Computed values

Compound  Symmetry  Case  Method  Remark  Result
rhombohedral Sc3In3ZrSe8  R-3m  zirconium vacancy  r²SCAN+rVV10 with HSE06 band edges  further charges may be stable  (3−/4−) level relative to the valence band maximum 0.06 eV; (3−/4−) level's depth below the conduction band minimum 0.24 eV
orthorhombic AuAlTe2  Ibam  aluminum self-interstitial  r²SCAN+rVV10 with HSE06 band edges  further charges may be stable  (3+/2+) level relative to the valence band maximum 0.11 eV; (3+/2+) level's depth below the conduction band minimum 1.29 eV; (2+/+) level relative to the valence band maximum 0.52 eV; (2+/+) level's depth below the conduction band minimum 0.88 eV; (+/0) level relative to the valence band maximum 1.37 eV; (+/0) level's depth below the conduction band minimum 0.04 eV
amorphous niobium-oxygen (28.6 at.% Nb and 71.4 at.% O)  -  zirconium at the niobium position, mean over sites  HSE  this method failed its lab check; a learned potential made the glass  (0/−) level relative to the valence band maximum 1.09 eV; (0/−) level's depth below the conduction band minimum 3.22 eV
cubic antiperovskite K3OI  -  nitrogen at the oxygen position  r²SCAN+rVV10 with HSE06 band edges  -  (+/0) level relative to the valence band maximum 0.76 eV; (+/0) level's depth below the conduction band minimum 1.61 eV
monoclinic Ga2O3  -  carbon–zinc complex (C(O)–Zn(Ga))  PBE0  the host may rearrange around C_O–Zn_Ga(+5); C_O–Zn_Ga(+5) may not be converged  (5+/3+) level relative to the valence band maximum 2.13 eV
tetragonal CuIn3P2Te2  P-4m2  copper vacancy  DD-RSH-CAM  -  (0/−) level relative to the valence band maximum 0.04 eV; (0/−) level's depth below the conduction band minimum 0.93 eV
rhombohedral Na4CdU3N8  R-3m  indium at the cadmium position  HSE  further charges may be stable  (+/0) level relative to the valence band maximum 1.29 eV; (+/0) level's depth below the conduction band minimum 0.99 eV
orthorhombic Ti3O3N2  Cmcm  carbon at the nitrogen position  HSE  further charges may be stable  (3+/−) level relative to the valence band maximum 1.62 eV; (3+/−) level's depth below the conduction band minimum 1.11 eV
monoclinic BiMgVO5  P21/c  silicon at the vanadium position  r²SCAN with HSE06 band edges  further charges may be stable  (0/−) level relative to the valence band maximum 1.19 eV; (0/−) level's depth below the conduction band minimum 3.21 eV
α-NbO2  I41/a  fluorine at the oxygen position, site 16f at 0.12 0.02 0.75  DD-RSH-CAM  further charges may be stable; The perfect crystal gains by a distortion that a defect or a carrier set off in another calculation, so it is probably unstable at 0 K, and these numbers are for the undistorted form  (+/0) level relative to the valence band maximum 1.08 eV; (+/0) level's depth below the conduction band minimum 0.44 eV
wurtzite CdTe  -  cadmium self-interstitial  r²SCAN+rVV10 with HSE06 band edges  further charges may be stable  (2+/+) level relative to the valence band maximum 0.77 eV; (2+/+) level's depth below the conduction band minimum 0.85 eV; (+/0) level relative to the valence band maximum 1.16 eV; (+/0) level's depth below the conduction band minimum 0.45 eV
Sr3GeO  Pnma  interstitial H  r²SCAN+rVV10 with HSE06 band edges  -  (+/−) level relative to the valence band maximum 0.41 eV; (+/−) level's depth below the conduction band minimum 0.32 eV
orthorhombic ordered Cd0.2Zn0.8Te0.8Se0.2  Imm2  tellurium vacancy, site 4d at 0 0.1 0.28  HSE  -  (2+/0) level relative to the valence band maximum 0.88 eV; (2+/0) level's depth below the conduction band minimum 1.15 eV; (0/2−) level relative to the valence band maximum 1.75 eV; (0/2−) level's depth below the conduction band minimum 0.28 eV
beta-Si3N4  -  carbon–oxygen complex (C(Si)–O(N))  HSE  -  (+/0) level relative to the valence band maximum 3.25 eV; (+/0) level's depth below the conduction band minimum 2.52 eV; (0/−) level relative to the valence band maximum 3.86 eV; (0/−) level's depth below the conduction band minimum 1.92 eV; (−/2−) level relative to the valence band maximum 4.64 eV; (−/2−) level's depth below the conduction band minimum 1.13 eV
monoclinic Cd2P6O17  P21/c  oxygen vacancy, site 2a at 0 0 0  r²SCAN with HSE06 band edges  further charges may be stable; By its imaginary polar vibration the perfect crystal would distort at 0 K, and these numbers are for the undistorted form  (2+/0) level relative to the valence band maximum 2.75 eV; (2+/0) level's depth below the conduction band minimum 3.69 eV
Cu2HgSiTe3Se  Cm  La on Hg's site  DD-RSH-CAM  -  (+/0) level relative to the valence band maximum 0.89 eV; (+/0) level's depth below the conduction band minimum 0.00 eV